{"compound": "Sr₂Mo₀.₂₅Fe₀.₇₅O₄", "space_group": "Immm", "system": "substitutionally disordered alloy", "method": "r2SCAN+U", "mean magnitude of m_s(Fe) inside atomic spheres [μ_B]": 3.72, "mean magnitude of m_s(O) inside atomic spheres [μ_B]": 0.05}
{"compound": "Ni1.5Co1.5V2O8", "space_group": "Cmce", "system": "random alloy", "method": "r2SCAN+U", "mean magnitude of m_s(Co) inside atomic spheres [μ_B]": 2.58, "mean magnitude of m_s(Ni) inside atomic spheres [μ_B]": 1.68, "mean magnitude of m_s(V) inside atomic spheres [μ_B]": 0.07}
{"compound": "Lu0.75Gd0.25TaO4", "space_group": "P2/c", "system": "random alloy", "method": "r2SCAN meta-GGA", "mean magnitude of m_s(Gd) inside atomic spheres [μ_B]": 6.86}
{"compound": "Mn₃Ag₀.₂₅Cu₀.₇₅N", "space_group": "Pm-3m", "system": "substitutionally disordered alloy", "method": "r2SCAN meta-GGA", "mean magnitude of m_s(Mn) inside atomic spheres [μ_B]": 3.21, "mean magnitude of m_s(Cu) inside atomic spheres [μ_B]": 0.05, "mean magnitude of m_s(N) inside atomic spheres [μ_B]": 0.06}